orthorhombic lead(II) oxide, Na_Pb defect / the study of a defect (r²SCAN+rVV10, along one configuration coordinate) / width of the defect's emission band at half its height, at 300 K 0.50 eV / defect's Huang-Rhys factor 16.7